First-principles data

Task: estimate the r2SCAN result for SrAg3In (#8).
Answer: unscreened Drude ħω_p 4.39 eV, lowest principal unscreened plasma frequency 3.62 eV, energy of the lowest-lying plasmon 8.20 eV, plasmonic quality factor −ε_1/ε_2 at 633 nm 1.1, opaque-surface solar absorptance α_sol 30 % and fraction of daylight transmitted by a 10-nm-thick film 34 %

Task: estimate the r2SCAN result for V2FePt8 (C2/m).
Answer: V magnetic moment -1.19 Bohr magnetons and Fe magnetic moment 3.47 Bohr magnetons

Q: What does r2SCAN with spin–orbit coupling give for RbTl(CO3)2 (#15)?
A: The valence-band spin-splitting energy is 0.00 meV, the k-linear spin-splitting coefficient of the valence band is 0.00 eV Å, the SOC-induced conduction-band spin splitting is 0.00 meV and the coefficient α of the linear-in-k spin splitting in the conduction band is 0.00 eV Å.

Task: estimate the r2SCAN result for Hf3InCN (#164).
Answer: number of electrons in occupied 5d states per Hf atom 2.7, barycentre of the filled part of the Hf 5d band referenced to the Fermi energy -3.29 eV, number of electrons in occupied 5s states per In atom 1.1, barycentre of the filled part of the In 5s band referenced to the Fermi energy -5.71 eV, number of electrons in occupied 5p states per In atom 2.2 and barycentre of the filled part of the In 5p band referenced to the Fermi energy -2.86 eV

Q: What does HSE06 give for the As_N-C_Ga complex in wurtzite GaN (#186) (remark: As_N–C_Ga(+5) may not be converged; As_N–C_Ga can rearrange into a lower defect; shallow levels aren't counted)?
A: The maximum stable defect charge q is 5 e.

Task: estimate the r2SCAN+rVV10 result for Sc4GeTe3 (#221).
Answer: heat of formation -1.22 eV atom⁻¹

Q: What does r2SCAN give for ScZn2Si2 (C2/m)?
A: The average QTAIM charge of Sc is 1.55 e, the average QTAIM charge of Zn is 0.05 e and the average QTAIM charge of Si is -0.83 e.

Q: What does r2SCAN give for Ca4Au3Si (#25)?
A: The modulus of rigidity is 20.3 GPa, the Young modulus is 53.9 GPa, the Poisson's ratio σ is 0.32, the volumetric mass density is 6.48 g/cm³, the bulk modulus B is 48.6 GPa and the elastic anisotropy (universal index) is 1.2.

Q: What does r2SCAN give for SrSc4Au5 (#123)?
A: The heat of formation is -0.82 eV atom⁻¹.

Q: What does PBE0 give for the Ga_Zr-Ta_Zr complex in monoclinic ZrO2 (#14) (remark: the host may rearrange around Ga_Zr–Ta_Zr(+2); the host may rearrange around Ga_Zr(+1))?
A: The binding energy E_b (energy released on pairing) for (Ga_Zr-Ta_Zr)•• formed from Ga_Zr• + Ta_Zr• is 0.02 eV.

Q: What does r2SCAN give for V7Os (I4/mmm)?
A: The number of electrons in occupied 3d states per V atom is 4.0, the barycentre of the filled part of the V 3d band referenced to the Fermi energy is -1.47 eV, the number of electrons in occupied 5d states per Os atom is 7.0 and the barycentre of the filled part of the Os 5d band referenced to the Fermi energy is -3.27 eV.

Task: estimate the r2SCAN result for Ba2PdCrO6 (#164).
Answer: electron effective mass m* 2.10 m_0